r²SCAN+rVV10 gives NaPt₂Se₃ (space group P6₃mc, No. 186) a ΔH_f of -0.65 eV per atom. MVS predicts that titanium monosulfide (space group P6̄m2, No. 187) has a near-Fermi-level density of states (DOS, window half-width ≈ 0.2 eV) of 0.158 states/eV per atom and an avg. Fermi velocity v_F of 2.496 10⁵ m/s.